Task: estimate the PET-OMat-S (machine-learned potential) result for RuNi₂Al₃ [Cmmm].
Answer: cell volume V 150.7 Å³ and number of formula units Z 2

Task: estimate the PBE result for Zr₄InAlC₂ [P6̄m2].
Answer: cell volume 143.7 Å³ and number of formula units Z 1

Task: estimate the optPBE-vdW result for Pb₃Zn₂STe₄ [R3m].
Answer: cell volume (hexagonal axes, 30 atoms) 953.2 Å³

Task: estimate the r2SCAN+rVV10 result for WC-type NbN [P6̄m2].
Answer: volume of the conventional unit cell (2 atoms) 21.60 Å³